Calculated properties

Q: What does r²SCAN+rVV10 give for Cu(111)/Ta-terminated TaN(0001) (tungsten carbide type)?
A: The reversible work per unit area to separate the interface into two free surfaces is 4.52 J/m², the work of adhesion (capped at twice the metal surface energy) is 3.71 J/m², the wetting angle θ is 0 degrees and the vertical distance across the interface is 2.24 Å.

Q: What does r²SCAN+rVV10 give for LaRu2(100) on top of Cu(100)?
A: The work per unit area to separate the interface into two free surfaces is 2.83 J/m², the smallest cross-interface atomic separation is 2.43 Å and the CPD is -0.857 eV.

Q: What does r²SCAN+rVV10 give for Pr(0001) on top of Sc2S3(001) (remark: this method failed a lab check: work of separation)?
A: The work per unit area to separate the interface into two free surfaces is 2.08 J/m².

Q: What does r²SCAN+rVV10 give for TiAl(101)/matlockite-type BiOCl(001) (remark: this method failed its lab check)?
A: The reversible work per unit area to separate the interface into two free surfaces is 0.44 J/m², the work of adhesion (capped at twice the metal surface energy) is 0.44 J/m² and the wetting angle θ is 142 degrees.

Q: What does r²SCAN+rVV10 give for LaPb3(100) on top of Bi4Ge3O12(100) (remark: this method failed a lab check: work of separation)?
A: The work per unit area to separate the interface into two free surfaces is 1.95 J/m².

Task: estimate the r²SCAN+rVV10 result for Li(110) on top of CaAg(010), coincidence cell 4.
Answer: work per unit area to separate the interface into two free surfaces 0.884 J/m², smallest cross-interface atomic separation 2.86 Å and CPD 0.469 eV

Q: What does r²SCAN+rVV10 give for Fd-3m MgRh2O4(100) on Fm-3m MgSe(100)?
A: The work per unit area to separate the interface into two free surfaces is 2.15 J/m², the smallest cross-interface atomic separation is 1.95 Å and the interface dipole Δ is 1.37 eV.

Q: What does r²SCAN+rVV10 give for C2/c Bi2Se3O10(110) on F-43m SiGe(110)?
A: The work per unit area to separate the interface into two free surfaces is 1.01 J/m², the smallest cross-interface atomic separation is 1.67 Å and the interface dipole Δ is -0.0872 eV.

Task: estimate the r²SCAN+rVV10 result for Pmmn RuB2(001) on C2/m Ga2O3(100) (remark: this method failed a lab check: work of separation).
Answer: work per unit area to separate the interface into two free surfaces 1.61 J/m²

Q: What does r²SCAN+rVV10 give for Ag(111) on top of GdGaO3(100) (remark: this method failed a lab check: work of separation)?
A: The work per unit area to separate the interface into two free surfaces is 0.967 J/m².

Q: What does r²SCAN+rVV10 give for KMgF3(100) on top of SrTiO3(100), coincidence cell 3?
A: The work per unit area to separate the interface into two free surfaces is 0.768 J/m², the smallest cross-interface atomic separation is 2.15 Å and the interface dipole Δ is -0.126 eV.

Task: estimate the r²SCAN+rVV10 result for P-4m2 AlGaAs2(100) [zincblende (110)] on Pm-3m TlCl(100).
Answer: work per unit area to separate the interface into two free surfaces 0.233 J/m², smallest cross-interface atomic separation 3.02 Å and interface dipole Δ 0.489 eV

Q: What does r²SCAN+rVV10 give for In(101) on MgSiN2(010) (β-NaFeO2 structure) (remark: this method failed its lab check)?
A: The reversible work per unit area to separate the interface into two free surfaces is 0.94 J/m² and the work of adhesion (capped at twice the metal surface energy) is 0.94 J/m².

Task: estimate the r²SCAN+rVV10 result for P4/nmm NaMgAs(001) on R3m GeTe(11-20).
Answer: work per unit area to separate the interface into two free surfaces 0.435 J/m², smallest cross-interface atomic separation 2.63 Å and interface dipole Δ -1.76 eV

Task: estimate the r²SCAN+rVV10 result for Sc2Se3(001) on top of Zn3P2(100).
Answer: work per unit area to separate the interface into two free surfaces 1.20 J/m², smallest cross-interface atomic separation 2.44 Å and interface dipole Δ -0.44 eV

Task: estimate the r²SCAN+rVV10 result for hexagonal Co(10-10) on top of CaS(100) (remark: this method failed a lab check: work of separation).
Answer: work per unit area to separate the interface into two free surfaces 1.56 J/m²

Task: estimate the r²SCAN+rVV10 result for Fm-3m Cu(100) on Fm-3m ThP(100).
Answer: work per unit area to separate the interface into two free surfaces 2.22 J/m², smallest cross-interface atomic separation 2.46 Å and CPD 1.70 eV

Task: estimate the r²SCAN+rVV10 result for Pt(111) on top of Ta2Se(001).
Answer: work per unit area to separate the interface into two free surfaces 1.47 J/m², smallest cross-interface atomic separation 2.45 Å and CPD 2.09 eV

Q: What does r²SCAN+rVV10 give for Cu3Au(111)/Si3N4(0001) (β-silicon nitride type) (remark: this method failed its lab check)?
A: The reversible work per unit area to separate the interface into two free surfaces is 1.00 J/m², the work of adhesion (capped at twice the metal surface energy) is 1.00 J/m² and the wetting angle θ is 113 degrees.

Task: estimate the r²SCAN+rVV10 result for cubic GeTe(100) on top of GaP(110).
Answer: work per unit area to separate the interface into two free surfaces 0.69 J/m², smallest cross-interface atomic separation 2.42 Å and interface dipole Δ -0.41 eV

Task: estimate the r²SCAN+rVV10 result for Mo(110)/N-terminated ε-Fe2N-type Ta2N(11−21).
Answer: reversible work per unit area to separate the interface into two free surfaces 3.78 J/m², work of adhesion (capped at twice the metal surface energy) 3.78 J/m², wetting angle θ 83 degrees and vertical distance across the interface 1.47 Å

Q: What does r²SCAN+rVV10 give for P63/mmc Al5C3N(0001) on R-3 MgTiO3(0001)?
A: The work per unit area to separate the interface into two free surfaces is 0.92 J/m², the smallest cross-interface atomic separation is 2.05 Å and the interface dipole Δ is 0.85 eV.

Task: estimate the r²SCAN+rVV10 result for Y(0001)/anti-rutile-type Ti2N(110).
Answer: reversible work per unit area to separate the interface into two free surfaces 2.64 J/m², work of adhesion (capped at twice the metal surface energy) 2.42 J/m², wetting angle θ 0 degrees and vertical distance across the interface 1.99 Å

Task: estimate the r²SCAN+rVV10 result for GaP(110) on top of BaSrTi2O6(100) [perovskite (110)].
Answer: work per unit area to separate the interface into two free surfaces 0.67 J/m², smallest cross-interface atomic separation 1.62 Å and interface dipole Δ 0.17 eV